DFT-r2SCAN run on Lu₃TaO₇ (C222₁) finished: bulk modulus K = 160 GPa
DFT-r2SCAN run on Y₂PdPt (Pmn2₁) finished: elastic tensor component C44 = 31.8 GPa, elastic tensor component C55 = 43.0 GPa, elastic tensor component C66 = 40.5 GPa